InBNP (space group P3m1) | rev-vdW-DF2 | conventional cell volume 59.48 Å³ | number of atoms in the cell 4 | volume per atom 14.87 Å³
CaLuMg2Ni8 (space group R3m) | r2SCAN | conventional cell volume (hexagonal axes) 494.6 Å³ | number of formula units Z 3
RhO2 (space group P42/mnm) | MACE-MPA-0 (machine-learned potential) | conventional cell volume (Z = 2) 65.55 Å³
Sn5SSe4 (space group C2/m) | PET-OMat-S (machine-learned potential) | conventional cell volume 544.2 Å³ | number of formula units Z 2 | volume per atom 27.21 Å³